Simulation summary

At the r2SCAN level, cubic GaRhFeZr [F-43m] shows an energy above hull of 162 meV/atom, a cohesive energy of 5.17 eV/atom and a density of 8.77 g/cm³.

According to r2SCAN+rVV10, monoclinic C13H12N4O4 [P21] has an electron effective mass of 10.00 electron masses.

According to PBEsol, tetragonal Al2Y4O [I4/mmm] has a resistivity at 300 K of a square wire 8 nm wide of 118.3 μΩ cm.

According to r2SCAN+rVV10, P63/mmc PtSb(10-10) on P63/mmc AgCoO2(10-10) (remark: this method failed a lab check: work of separation) has a work of separation of 0.740 J/m².